When orthorhombic InLa₂Ru (No. 38) is calculated with DFT (r2SCAN), the cell volume V (Z = 2) is 223.0 Å³.